DFT results

formula & symmetry & case & method & remark & insertion voltage for a single Al atom [V] & relaxation volume of one Al interstitial [Å³] \\
\hline
BaCu$_{10}$P$_4$ & C2/m & interstitial Al & r2SCAN & with one Cu atom pushed out of its site & -0.01 & 23.6 \\